Sr3Cr(BO3)3 in #148 by r2SCAN+U => θCW 6.2 K
La2CoSi in #38 by DFT (r2SCAN) => θCW 76 K
KTlAgF6 in #5 by DFT (r2SCAN) => θCW 1.0 K
FrVMo2O8 in #164 by r2SCAN+U => θCW -13 K